DFT results

NaZn2As2 in I4/mmm; rev-vdW-DF2; total magnetization per formula unit: 0.00 μ_B
Pt2Au3 in R-3m; r2SCAN; magnetic moment per formula unit: 0.00 μB
YSc4N5 in P63/mmc; r2SCAN; net magnetic moment: 0.00 μB per formula unit
Na2LiCuTe2 in Ibam; PBE; magnetic moment: 0.00 μB/formula unit
ScRuFe2O6 in R3; PBEsol (remark: another spin order may be lower); net magnetic moment: 1.0 μB per formula unit
Zn3IrU2 in P63/mmc; r2SCAN; net moment: 0.00 μB/formula unit
Fe2CaSi2N in I4/mmm; PBEsol (remark: another spin order may be lower); total spin moment: 2.70 μB/formula unit
Co3NiSiPb in P3m1; PBEsol (remark: another spin order may be lower); net moment per formula unit: 2.33 μB